MnGeI$_4$ (space group C2/m, no. 12) was studied in rVV10 (remark: other calculations of this phase find no net moment), where its net moment per formula unit equals 5.00 μB.

Fe$_9$Al$_7$In$_5$ (space group P1, no. 1) was studied in r2SCAN meta-GGA (remark: another spin order may be lower), where its magnetic moment equals 20.58 μB per formula unit.

Within PBE0, VCo3 (space group P63/mmc) is found to have a net magnetic moment of 2.09 μB per formula unit.

In$_2$O$_3$ (space group P2$_1$/c, no. 14) was studied in r2SCAN meta-GGA, where its magnetic moment per formula unit equals 0.00 μB.

stannite Ag2CdGeSe4 (space group I-42m) was studied in r²SCAN+rVV10, where its magnetic moment equals 0.00 μB per formula unit.

Within DFT (PBEsol), YCrO3 (space group Pnma) (remark: not the ground state) is found to have a total spin moment of 3.0 μB per formula unit.

Within HSE06 hybrid DFT, 2H-LiNbS$_2$ (space group P6$_3$/mmc, no. 194) is found to have a magnetic moment of 0.00 μB/formula unit.

V$_2$W (space group I4/mmm, no. 139) was studied in r2SCAN meta-GGA, where its net magnetic moment equals 0.00 μB/formula unit.

Within r2SCAN meta-GGA, Hf$_3$Mn$_2$Ga$_6$ (space group Pmmn, no. 59) is found to have a magnetic moment of 0.00 μB per formula unit.

Within revTPSS, cubic VO (remark: in its own antiferromagnetic order) is found to have a total spin moment of 0.00 μB/formula unit.

Within HSE06 hybrid DFT, chalcopyrite CuInS2 (space group I-42d) is found to have a magnetic moment per formula unit of 0.00 μB.

Within r2SCAN meta-GGA, FeW6O12 (space group R3) is found to have a magnetic moment of 0.00 μB per formula unit.